{"compound": "K2AgYBr6", "space_group": "P21/c", "method": "r²SCAN+rVV10", "electron mass (at 14° from the normal to the ab plane) [m_e]": 0.80, "electron mass (along b) [m_e]": 0.86, "electron mass (at 14° from a) [m_e]": 0.89}
{"compound": "K2S6Sc2Te", "space_group": "C2/m", "method": "r²SCAN+rVV10", "electron mass (along b) [m_e]": 2.5, "electron mass (at 13° from a) [m_e]": 3.8, "electron mass (at 13° from the normal to the ab plane) [m_e]": 7.5}
{"compound": "WMoSe3S", "space_group": "P-6m2", "method": "r²SCAN+rVV10", "electron mass (in the ab plane) [m_e]": 0.29}
{"compound": "Tl3PO4", "space_group": "P63", "method": "r²SCAN", "electron mass (in the ab plane) [m_e]": 0.77, "electron mass (along c) [m_e]": 0.43}